CrMg2O4 (C2/c, monoclinic) | r²SCAN+U | paramagnetic Curie–Weiss temperature 33 K
bismuth iron oxide (R-3, rhombohedral) | r²SCAN+U | paramagnetic Curie–Weiss temperature -37 K
RuAgRbF6 (P312, trigonal) | r²SCAN | paramagnetic Curie–Weiss temperature 0.25 K
K2Mn3V2O8(CO3) (P63/m) | r²SCAN+U | paramagnetic Curie–Weiss temperature -168 K [experiment: Curie-Weiss temperature = -114 K (Curie-Weiss fit 200-300 K with temperature-independent term, B = 1 T, magnetic susceptibility)]
CaRuP2O8 (C2/m, monoclinic) | r²SCAN | paramagnetic Curie–Weiss temperature -56 K
YGdRb2S4 (P-3m1, trigonal) | r²SCAN+rVV10 | paramagnetic Curie–Weiss temperature -11 K
NaCuPO4 (P21/c) | r²SCAN+U | paramagnetic Curie–Weiss temperature -25 K
Mg2NiO3 (Immm) | r²SCAN | paramagnetic Curie–Weiss temperature -192 K
K2NiF4-type RuBa2O4 (I4/mmm, tetragonal) | r²SCAN | paramagnetic Curie–Weiss temperature 401 K
Mn4FrO8 (C2/m, monoclinic) | r²SCAN+U | paramagnetic Curie–Weiss temperature 24 K
Mn5Te4O12Cl2 (P21/c, monoclinic) | r²SCAN+U+rVV10 | paramagnetic Curie–Weiss temperature -78 K
In2CoMg (Imm2, orthorhombic) | r²SCAN | paramagnetic Curie–Weiss temperature 315 K
Ga2FeSe4 (I-4, tetragonal) | r²SCAN | paramagnetic Curie–Weiss temperature -30 K
V3ScSr4O12 (I4/mmm, tetragonal) | r²SCAN+U | paramagnetic Curie–Weiss temperature 70 K
SrMo3O14P2 (P21/m, monoclinic) | r²SCAN+U | paramagnetic Curie–Weiss temperature -225 K
Sr2GaRuO6 (C2/m) | r²SCAN | paramagnetic Curie–Weiss temperature -232 K